Simulation summary

Crystal  Space group  Theory  Result
Li₃Mn₂PaSe₆  #12  r2SCAN meta-GGA  electron mass (along b) 50 m_e
CsS₂SeTi  #2  r²SCAN+rVV10  electron mass (at 3° from a) 0.70 m_e; electron mass (at 12° from the normal to the ab plane) 11 m_e; electron mass (at 22° from b) 18 m_e
Ca₃Mn(SO₄)₂(OH)₆·3H₂O  #194  r²SCAN+U  electron mass (along c) 48 m_e
Ca₂Cl₆LiNa  #146  r²SCAN+rVV10  electron mass (in the ab plane) 0.47 m_e; electron mass (along c) 0.55 m_e
Ti₆O₁₁(OH)₂ (hydrogen hexatitanate)  #12  r2SCAN meta-GGA  electron mass (along b) 2.5 m_e; electron mass (along a) 10 m_e
F₄LiNi  #12  r²SCAN+U  electron mass (along b) 0.82 m_e; electron mass (at 18° from [101]) 2.2 m_e; electron mass (at 23° from [10−1]) 30 m_e
C₄Cl₄N₈O₈  #14  r²SCAN+rVV10  electron mass (at 5° from the normal to the bc plane) 47 m_e
Cu₂Na₃O₄  #14  r2SCAN meta-GGA  electron mass (along b) 0.61 m_e; electron mass (at 6° from a) 1.2 m_e; electron mass (at 6° from the normal to the ab plane) 8.0 m_e
C₈H₁₁N₃O₆S  #2  r²SCAN+rVV10  electron mass (at 9° from [1−10]) 2.6 m_e; electron mass (at 2° from [110]) 7.2 m_e
Li2CuO2  C2/m  r2SCAN meta-GGA  electron mass (normal to the ab plane) 2.7 m_e; electron mass (along b) 4.1 m_e; electron mass (along a) 26 m_e
AgCl₄CoTl  #82  r²SCAN+U+rVV10  electron mass (in the ab plane) 18 m_e
Pr₂Te₆Tl₃Tm  #12  r²SCAN+rVV10  electron mass (at 2° from a) 0.42 m_e; electron mass (along b) 0.59 m_e; electron mass (at 2° from the normal to the ab plane) 3.1 m_e
Ba3CuSb2O9  Cmc21  r2SCAN meta-GGA  electron mass (along b) 0.27 m_e; electron mass (along a) 0.37 m_e; electron mass (along c) 0.51 m_e
LiNp₂RbS₄  #63  r2SCAN meta-GGA  electron mass (along a) 0.73 m_e; electron mass (along b) 0.76 m_e
Cl₄I₂K₂Mo  #12  r²SCAN+U+rVV10  electron mass (along b) 1.5 m_e; electron mass (along c) 3.6 m_e
Bi2Se2S  Immm  r²SCAN+rVV10  electron mass (along b) 0.039 m_e; electron mass (along a) 0.45 m_e; electron mass (along c) 1.6 m_e